Simulation summary

formula & symmetry & functional & result \\
\hline
fcc copper & - & DFT-PBE & unit cell volume 47.22 Å³; number of atoms in the cell 4; volume per atom 11.80 Å³ \\
rhombohedral ordered In0.75Ga0.25P0.75Sb0.25 & No. 160 & DFT-r2SCAN & cell volume V (hexagonal axes) 635.5 Å³; number of atoms in the cell 24 \\